Task: estimate the HSE06 result for gadolinium titanium niobate (P2$_{1}$/c, monoclinic).
Answer: unit cell volume 470.9 Å³ and number of formula units Z 4

Q: What does r2SCAN+rVV10 give for C$_{10}$H$_{10}$OS (P$\bar{1}$, triclinic)?
A: The unit cell volume is 429.4 Å³ and the number of atoms in the cell is 44.

Q: What does PBE give for Fe$_{2}$MoO$_{6}$ (I4/mmm, tetragonal)?
A: The unit cell volume (36 atoms) is 1065 Å³.

Q: What does PBEsol give for Zn2Pb2As3P (R3m)?
A: The unit cell volume (hexagonal axes, 24 atoms) is 610.4 Å³ and the volume per atom is 25.43 Å³.

Task: estimate the r2SCAN result for Sc$_{3}$AsS$_{3}$ (Cm, monoclinic).
Answer: unit cell volume (14 atoms) 404.5 Å³

Task: estimate the SevenNet-0 (machine-learned potential) result for CsMg$_{4}$As$_{3}$ (P4/mmm, tetragonal).
Answer: unit cell volume (Z = 1) 220.6 Å³

Task: estimate the r2SCAN+rVV10 result for cesium strontium bromide (Pnma, orthorhombic).
Answer: unit cell volume (20 atoms) 796.2 Å³

Q: What does r2SCAN+rVV10 give for K$_{2}$PdTe$_{2}$ (Immm, orthorhombic)?
A: The unit cell volume is 319.6 Å³ and the number of formula units Z is 2.

Q: What does optB88-vdW give for CuPt-ordered InP$_{0.5}$As$_{0.5}$?
A: The unit cell volume (hexagonal axes, 12 atoms) is 334.6 Å³.

Q: What does HSE06 give for CaHfIr2Al (I-4m2)?
A: The unit cell volume is 200.0 Å³, the number of formula units Z is 2 and the volume per atom is 20.00 Å³.

Q: What does rev-vdW-DF2 give for TiCu$_{4}$Te$_{2}$ (R$\bar{3}$m, rhombohedral)?
A: The unit cell volume (hexagonal axes) is 387.9 Å³ and the number of atoms in the cell is 21.

Task: estimate the LDA result for BaSrZrSnO$_{6}$ (F$\bar{4}$3m, cubic).
Answer: unit cell volume (40 atoms) 542.2 Å³

Task: estimate the PBEsol result for Ca$_{4}$Ir$_{2}$PdPtZn$_{2}$ (Cm, monoclinic).
Answer: unit cell volume 401.8 Å³ and number of formula units Z 2

Task: estimate the PBE result for CdSiN$_{2}$ (R3m, rhombohedral).
Answer: unit cell volume (hexagonal axes, 12 atoms) 149.5 Å³

Task: estimate the r2SCAN result for anatase (titania).
Answer: unit cell volume 136.7 Å³ and number of atoms in the cell 12

Q: What does r2SCAN+U+rVV10 give for GeW$_{2}$O$_{7}$ (Pnma, orthorhombic)?
A: The unit cell volume (40 atoms) is 477.2 Å³.

Task: estimate the HSE06 result for Fe4Pt3Mn (Pmmm) (remark: doubtful: the cell isn't fully relaxed).
Answer: unit cell volume (Z = 1) 114.6 Å³

Q: What does r2SCAN+rVV10 give for CeGdH$_{2}$Cl$_{4}$ (P$\bar{6}$m2, hexagonal)?
A: The unit cell volume is 167.9 Å³, the number of atoms in the cell is 8 and the volume per atom is 20.99 Å³.

Task: estimate the SevenNet-0+D3(BJ) (machine-learned potential) result for Ba$_{3}$ZrHf$_{2}$O$_{9}$ (P$\bar{3}$m1, trigonal).
Answer: unit cell volume 221.7 Å³ and number of atoms in the cell 15

Q: What does rSCAN give for NaO$_{3}$Cl (P2$_{1}$/m, monoclinic)?
A: The unit cell volume (Z = 2) is 134.0 Å³ and the volume per atom is 13.40 Å³.

Task: estimate the PBE result for CuPdO$_{2}$ (Pmmm, orthorhombic).
Answer: unit cell volume 48.32 Å³ and number of atoms in the cell 4

Q: What does LDA give for Na$_{2}$SnMoN$_{4}$ (I$\bar{4}$, tetragonal)?
A: The unit cell volume (Z = 2) is 238.5 Å³ and the volume per atom is 14.91 Å³.

Task: estimate the r2SCAN result for triuranium silicide (I4/mcm, tetragonal).
Answer: unit cell volume 304.6 Å³ and number of atoms in the cell 16

Task: estimate the r2SCAN+rVV10 result for AgHg$_{2}$GaSe$_{4}$ (I$\bar{4}$2m, tetragonal).
Answer: unit cell volume (Z = 2) 427.0 Å³

Q: What does PBEsol give for Na$_{2}$H$_{2}$OS (Pm, monoclinic)?
A: The unit cell volume (Z = 1) is 83.78 Å³ and the volume per atom is 13.96 Å³.

Q: What does r2SCAN give for LaPtRh$_{2}$O$_{6}$ (Cmmm, orthorhombic)?
A: The unit cell volume is 245.6 Å³ and the number of atoms in the cell is 20.

Q: What does WC give for Zr$_{3}$HfZn$_{4}$ (P4/mmm, tetragonal)?
A: The unit cell volume is 141.9 Å³ and the number of formula units Z is 1.

Task: estimate the HSE06 result for inverse trirutile V$_{2}$WO$_{6}$.
Answer: unit cell volume 190.3 Å³ and number of formula units Z 2

Task: estimate the PBEsol result for BaK$_{2}$S$_{2}$ (P$\bar{3}$m1, trigonal).
Answer: unit cell volume (5 atoms) 158.3 Å³

Task: estimate the r2SCAN+rVV10 result for Zn4In15GaO4N16 (P1).
Answer: unit cell volume 579.2 Å³ and number of formula units Z 1

Task: estimate the SevenNet-0 (machine-learned potential) result for Nb$_{2}$Mo$_{2}$VCr$_{3}$C$_{4}$ (I4mm, tetragonal).
Answer: unit cell volume (24 atoms) 270.6 Å³ and volume per atom 11.28 Å³

Q: What does r2SCAN give for In$_{3}$AlP$_{4}$ (I$\bar{4}$2m, tetragonal)?
A: The unit cell volume is 388.6 Å³, the number of formula units Z is 2 and the volume per atom is 24.29 Å³.